1. BaMg2PtAl in P4/mmm: r2SCAN site-resolved magnetic moment (Ba) 0.18 Bohr magnetons, site-resolved magnetic moment (Pt) 0.11 Bohr magnetons
2. La3Zn2 in I4/mmm: r2SCAN site-resolved magnetic moment (Zn) -0.05 Bohr magnetons
3. CrF4Sn in I41md: r²SCAN+U site-resolved magnetic moment (Cr) 3.16 Bohr magnetons
4. TiVMoPt in F-43m: r2SCAN site-resolved magnetic moment (V) 1.14 Bohr magnetons, site-resolved magnetic moment (Mo) -0.31 Bohr magnetons, site-resolved magnetic moment (Pt) 0.15 Bohr magnetons